Simulation summary

r2SCAN+rVV10 run on Si2SeS (space group C2) finished: unit-cell volume = 200.1 Å³, number of atoms in the cell = 8
SCAN run on ordered In0.5Ga0.5As (space group Aem2) finished: cell volume V = 810.4 Å³, number of atoms in the cell = 32
PET-OMAD-S (machine-learned potential) run on Ge4SiSn3 (space group Amm2) finished: unit cell volume = 426.5 Å³, number of formula units Z = 2
PET-MAD-S 1.6 (machine-learned potential) run on GeSi7 (space group P-43m) finished: conventional cell volume = 163.7 Å³, number of formula units Z = 1
r2SCAN+D3(BJ)-ATM run on Zn3SbI3 (space group Pm) finished: unit cell volume (7 atoms) = 234.3 Å³
GGA-PBEsol run on GeSiN2O (space group Cm) finished: unit-cell volume = 129.1 Å³, number of formula units Z = 2
rev-vdW-DF2 run on CaAu2GeS2Se2 (space group C2) finished: volume of the unit cell (Z = 2) = 394.5 Å³, volume per atom = 24.66 Å³
SevenNet-0 (machine-learned potential) run on BrLiO3 (space group R3m) finished: conventional cell volume (hexagonal axes, 15 atoms) = 259.0 Å³, volume per atom = 17.26 Å³
LDA run on GeSc2Te4 (space group I-4m2) finished: unit cell volume (Z = 2) = 383.7 Å³
r²SCAN run on AuSnTb (space group P63mc) finished: cell volume V (6 atoms) = 141.4 Å³, volume per atom = 23.57 Å³
r²SCAN run on CN3NbTi3 (space group R3m) finished: unit-cell volume (hexagonal axes, 24 atoms) = 239.0 Å³
revPBE+D3 run on 1T-TiTe2 (space group P-3m1) finished: unit-cell volume = 72.63 Å³, number of formula units Z = 1, volume per atom = 24.21 Å³
GGA-PBEsol run on MnCo2Ni4Pt (space group Fmm2) finished: cell volume V = 363.2 Å³, number of formula units Z = 4
r²SCAN run on CrH2ORb (space group Cmcm) finished: cell volume V = 300.0 Å³, number of formula units Z = 4
r2SCAN+D3(BJ) run on Cd2HgMgTe4 (space group P-42m) finished: cell volume V = 274.3 Å³, number of atoms in the cell = 8
GGA-PBEsol run on Cd3SeTe3Zn (space group R3m) finished: unit cell volume (hexagonal axes) = 743.8 Å³, number of atoms in the cell = 24, volume per atom = 30.99 Å³
r²SCAN run on Ba2Na3Se8V2 (space group P2) finished: volume of the conventional unit cell (Z = 1) = 422.7 Å³
PET-OMat-S (machine-learned potential) run on N7Sc4Y3 (space group C2/m) finished: volume of the unit cell (28 atoms) = 361.7 Å³, volume per atom = 12.92 Å³
PET-OMat-S (machine-learned potential) run on CoNi6Pt (space group P4/mmm) finished: volume of the unit cell (Z = 1) = 91.71 Å³, volume per atom = 11.46 Å³
MS-B86bl run on ZnSc2In (space group Pmmm) finished: volume of the conventional unit cell = 82.90 Å³, number of formula units Z = 1
MACE-MPA-0 (machine-learned potential) run on ordered GaP0.4As0.6 (space group Imm2) finished: unit-cell volume = 449.1 Å³, number of atoms in the cell = 20
r²SCAN run on diamond cubic Si finished: cell volume (8 atoms) = 161.0 Å³
r2SCAN+rVV10 run on AuCl2Rb (space group I-42m) finished: unit cell volume (16 atoms) = 462.1 Å³, volume per atom = 28.88 Å³
r²SCAN run on AgAl2Ba (space group R-3m) finished: volume of the unit cell (hexagonal axes) = 324.7 Å³, number of formula units Z = 3